Simulation summary

La3GdCu2O8 [P4mm], Mössbauer signal from 155Gd nuclei by r2SCAN -> isomer shift δ at the Gd site referred to a source embedded in SmPd3 0.55 mm/s, Mössbauer quadrupole coupling of gadolinium 3.15 mm/s, principal component of the electric field gradient at the gadolinium site 7.16 ×10²¹ V/m², EFG asymmetry parameter η at the Gd site 0.00
ScNi2Sn [P63/mmc] by r2SCAN -> ħω_p 4.26 eV, Fermi velocity vF (rms) 4.38 ×10⁵ m/s, ρλ 12.5 ×10⁻¹⁶ Ω m², lowest plasma frequency ωp 3.00 eV, ωp,max 4.77 eV, ρλ along the most favorable axis 10.2 ×10⁻¹⁶ Ω m²
CaNi3O7 [R-3], face: (0 0 1) by r2SCAN+U+rVV10 -> area-averaged γ of the equilibrium crystal shape (ECS) 1.19 J m⁻², percentage of total facet area from the dominant form in the equilibrium morphology 43 %, particle flatness (Wulff model) 2.41, elongation of the Wulff shape 1, sphericity of the equilibrium crystal shape 0.82, formation energy at a particle size of 5 nm -1.071 eV atom⁻¹
La4ON2 [R-3m] by r2SCAN, from the optical spectrum -> plasma frequency ωp of the free electrons 3.27 eV
BaAgAuSe2 [Cmme], electrons in the conduction band by r2SCAN + SOC (remark: The undoped crystal's own electrons and holes change the coefficient by 10 μV/K or more up to 10¹⁸ per cm³ at 900 K, and the second set's often at heavier doping and lower temperature too. Those values hang on the gap, and on giving electrons and holes the same relaxation time. r2SCAN usually makes a gap too narrow. HSE06 gives these bands a gap of 1.26 eV) -> maximum PF/τ at 300 K with a Seebeck coefficient of at least 100 μV/K in magnitude 13 ×10¹⁰ W/(m K² s)
Co6VSi4 [P-6m2] by PBEsol -> net magnetization 0.19 μB/atom
LaPd2F11 [I4/mcm] by r2SCAN -> energy above hull (E_hull) 29 meV per atom, energy of cohesion 3.82 eV atom⁻¹, volumetric mass density 4.50 g/cm^3
PtS6Br2 [P-1] by r2SCAN+rVV10 shifted to the HSE06 gap -> calculated absorption edge offset above Eg 0.32 eV, threshold energy for direct absorption of 10 per micrometer 3.18 eV, direct optical absorption coefficient α at λ = 589 nm 0.00 per μm, ideal solar cell efficiency η (thickness L = 0.5 μm, direct absorption) 8.2 %